Calculated properties

When VNiAs (Pnma) is calculated with PBEsol+DMFT, the electronic specific heat coefficient Cel/T is 6.072 mJ/(mol K²).